Simulation summary

Task: estimate the r²SCAN result for ZrVP (space group #189).
Answer: conventional cell volume 139.8 Å³ and number of atoms in the cell 9

Q: What does PET-OMat-S (machine-learned potential) give for ZrNb2CN2 (space group #164)?
A: The volume of the unit cell is 69.41 Å³, the number of formula units Z is 1 and the volume per atom is 11.57 Å³.

Task: estimate the rev-vdW-DF2 result for Hf2Ti2Te3S3Se2 (space group P1).
Answer: cell volume V 293.1 Å³ and number of formula units Z 1

Task: estimate the r²SCAN result for Mn2Co2Ni2InGa (space group P-4m2).
Answer: unit cell volume 101.5 Å³ and number of formula units Z 1

Task: estimate the r2SCAN+rVV10 result for KCuRh2Se4 (space group #63).
Answer: unit cell volume (Z = 4) 639.7 Å³ and volume per atom 19.99 Å³

Q: What does PBEsol give for ReNi4 (space group #87)?
A: The volume of the conventional unit cell is 110.8 Å³ and the number of formula units Z is 2.

Task: estimate the optB86b-vdW result for Cu6ZnGe (space group #187).
Answer: unit cell volume (Z = 1) 98.72 Å³

Task: estimate the PET-OMAD-S (machine-learned potential) result for GeSi5 (space group #119).
Answer: volume of the conventional unit cell 244.9 Å³ and number of atoms in the cell 12